Calculated properties

* Ba-Pd-Pt-Ga compound BaPdPtGa2 [P4/nmm]: DFT-r2SCAN mean Bader charge (Ba) 1.29 e, mean Bader charge (Pd) -0.71 e, mean Bader charge (Pt) -1.33 e, mean Bader charge (Ga) 0.37 e
* La-Pd-Ga compound La3Pd4Ga4 [Immm]: DFT-r2SCAN mean Bader charge (La) 1.56 e, mean Bader charge (Pd) -0.94 e, mean Bader charge (Ga) -0.23 e
* copper indium telluride CuIn2Te4 [C2/m]: r2SCAN+rVV10 mean Bader charge (Cu) 0.30 e, mean Bader charge (In) 0.78 e, mean Bader charge (Te) -0.46 e
* C6H9N3O5 [P-1]: r2SCAN+rVV10 mean Bader charge (C) 1.06 e, mean Bader charge (H) 0.43 e, mean Bader charge (O) -1.25 e, mean Bader charge (N) -1.33 e
* LaLiGeO4 [Pbcn]: DFT-r2SCAN mean Bader charge (Li) 0.90 e, mean Bader charge (La) 2.21 e, mean Bader charge (Ge) 2.43 e, mean Bader charge (O) -1.38 e
* plutonium nickel silicide PuNi2Si2 [I4/mmm]: DFT-r2SCAN mean Bader charge (Pu) 1.42 e, mean Bader charge (Ni) -0.55 e, mean Bader charge (Si) -0.16 e
* niobium vanadium telluride Nb3VTe6 [P6_322]: r2SCAN+rVV10 mean Bader charge (Nb) 1.12 e, mean Bader charge (V) 1.10 e, mean Bader charge (Te) -0.74 e
* TiIrCuZn [I-4m2]: DFT-r2SCAN mean Bader charge (Ti) 1.48 e, mean Bader charge (Ir) -1.47 e, mean Bader charge (Cu) -0.18 e, mean Bader charge (Zn) 0.17 e